Calculated properties

formula, space group, system, functional, remark, result
perovskite GaYO3, -, Ga_i defect, "r²SCAN, against HSE06's band edges", -, depth of the deepest CTL from the closest band edge 2.04 eV
rhombohedral TaRb2Po3O12, R-3m, -, DFT (r2SCAN), -, L* value 47; color coordinate a* 2; colour coordinate b* -6; CIELAB chroma C* 6
monoclinic UCdBr6, C2/m, -, hybrid DFT (HSE06), -, theoretical smallest direct gap 3.01 eV
orthorhombic MnCr3Ta2, Cmmm, -, DFT (r2SCAN), -, mean atomic volume 13.4 Å^3/atom
cubic AlZrAu2 (100) surface, Fm-3m, terminated by half a plane of Au over ZrAl, DFT (r2SCAN), -, mean tensile surface stress (τ11 + τ22)/2 1.2 N/m
monoclinic Nb2BaTl2O7, C2/m, -, r²SCAN+rVV10, -, effective mass of electrons 0.73 m0
Ni2VPO7, Cm, "neutral O vacancy (site 1 of 5), 33-atom cell, from the pure elements", DFT (r2SCAN), doubtful, E_form 4.48 eV
NiPd2Cu, P4/mmm, -, DFT (r2SCAN), -, electric field gradient (EFG) Vzz at nickel nuclei 5.69 ×10²¹ V/m²; Ni-site field-gradient asymmetry parameter 0.00; magnitude of e²qQ/h at the Ni site 22.3 MHz; highest-frequency Ni NQR line 11.1 MHz; electric field gradient (EFG) Vzz at palladium nuclei 1.98 ×10²¹ V/m²; Pd-site field-gradient asymmetry parameter 0.00
tetragonal BiSr2BaN, P4/mmm, -, r²SCAN+rVV10, -, theoretical energy gap including spin-orbit interaction 0.00 eV
F-43m ZnS(110) on I-42d CuGaSe2(110), -, -, r²SCAN+rVV10, -, work of separation 1.17 J m-2; shortest interatomic distance across the interface 2.25 Å; interface dipole -0.0960 eV
monoclinic PdPt3Ge4, Pm, -, PET-OMat-S (machine-learned potential), -, mean atomic volume 16.8 Å^3/atom
Pt3Ni5, R3m, spins ferromagnetic, DFT-PBEsol, -, E_form 0.04 eV per atom
CsMgI3, P63/mmc, -, r²SCAN+rVV10, -, bulk modulus 15 GPa
monoclinic Cu2SiS3, -, -, DFT (r2SCAN), -, magnetic moment 0.00 μB per atom
monoclinic ordered K1.5Na0.5TlI3, C2/m, -, r²SCAN+rVV10, -, electric field gradient (EFG) Vzz at sodium nuclei 0.016 ×10²¹ V/m²; Na-site field-gradient asymmetry parameter 0.10; magnitude of e²qQ/h at the Na site 0.040 MHz; highest-frequency Na NQR line 0.020 MHz; electric field gradient (EFG) Vzz at thallium nuclei 1.34 ×10²¹ V/m²; Tl-site field-gradient asymmetry parameter 0.08
monoclinic MnCu2Cl6, P21/c, -, r²SCAN+U, -, magnetic moment 0.00 μB per atom